Simulation summary

Hf (space group Fm-3m); PBEsol; unit-cell volume 86.71 Å³; number of atoms in the cell 4
intermetallic Ta2In3 (space group No. 83); HSE06; unit cell volume 198.8 Å³; number of atoms in the cell 10
La2PbHfO6 (lanthanum lead hafnium oxide) (space group No. 148); SevenNet-0 (machine-learned potential); cell volume (hexagonal axes) 495.0 Å³; number of atoms in the cell 30
InAlS2 (space group Cm); PET-OMAD-S (machine-learned potential); cell volume 375.9 Å³; number of formula units Z 4; volume per atom 23.49 Å³
Hg16CdBe15Te32 (mercury cadmium beryllium telluride) (space group No. 82); HSEsol; unit cell volume (128 atoms) 3523 Å³
Na2LaBiTe2S2 (space group No. 10); MS2; unit cell volume (Z = 1) 233.7 Å³
intermetallic ScPt2Au (space group No. 123); vdW-DF3-opt2; unit cell volume (4 atoms) 65.01 Å³
Ni2BeSi (nickel beryllium silicide) (space group No. 225); r2SCAN; unit cell volume (16 atoms) 156.6 Å³; volume per atom 9.790 Å³
intermetallic Ta4CuGa (space group No. 97); r2SCAN; cell volume V (Z = 2) 196.5 Å³
YScB4 (space group Pmmm); MACE-MPA-0 (machine-learned potential); cell volume V (Z = 1) 65.59 Å³
intermetallic ScPd3Sn (space group No. 63); r2SCAN; unit cell volume 338.2 Å³; number of atoms in the cell 20; volume per atom 16.91 Å³
Be (space group No. 194); PBEsol, at 300 K with vibrations, on the crystal relaxed again in that; cell volume 16.02 Å³; number of atoms in the cell 2
NbMoN2 (space group R-3m); PBE; cell volume (hexagonal axes) 125.9 Å³; number of formula units Z 3; volume per atom 10.49 Å³
VSi (vanadium silicide) (space group No. 198); r2SCAN; conventional cell volume 104.6 Å³; number of atoms in the cell 8
intermetallic WMo (space group No. 65); PBE; cell volume 63.77 Å³; number of atoms in the cell 4
NiIrCl5 (nickel iridium chloride) (space group No. 12); r2SCAN+U+rVV10; volume of the unit cell 2974 Å³; number of formula units Z 20; volume per atom 21.24 Å³